DFT results

Ti3BeB5 in R32 / r²SCAN / magnetic moment: 0.00 μB/atom
Cu$_7$Ni$_3$ in R-3m / r²SCAN+rVV10 (remark: the magnetic order is undecided) / magnetic moment: 0.00 μB/atom
Cu$_4$InLu in F-43m / r²SCAN / magnetic moment: 0.00 μB/atom
low-temperature 4H-MnO$_3$Sr / r²SCAN+U / magnetic moment: 0.00 μB/atom
IrNiRhV in Pmmm / r²SCAN / magnetic moment: 0.16 μB/atom
FeMg$_2$O$_4$ in Fd-3m / r²SCAN+U / magnetic moment: 0.57 μB/atom
C14H17Cl3CuN2O2 in P-1 / r²SCAN+rVV10 / magnetic moment: 0.00 μB/atom
MnRu2Co3 in C2/m, on the lattice of MnFe2Co3 / HSE / magnetic moment: 1.95 μB/atom
Ba$_3$Mn$_2$O$_3$S$_4$ in P6$_3$ / r²SCAN / magnetic moment: 0.50 μB/atom
Cu$_3$Pd$_{12}$Zn in P4/mmm / r²SCAN / magnetic moment: 0.00 μB/atom
MnS$_2$Se$_2$Ti$_2$ in C2/m / r²SCAN / magnetic moment: 0.43 μB/atom
Ir5Au2Ga5 in P4mm / r²SCAN / magnetic moment: 0.00 μB/atom
Ce$_3$GaMg$_2$Pt$_3$ in Amm2 / r²SCAN / magnetic moment: 0.34 μB/atom
Cd$_{10}$F$_4$O$_4$P$_2$S$_9$ in P1 / r²SCAN+rVV10 / magnetic moment: 0.00 μB/atom
Cr2OsC in R-3m / r²SCAN / magnetic moment: 0.00 μB/atom
Ca3In2O6 in Pbam / r²SCAN / magnetic moment: 0.00 μB/atom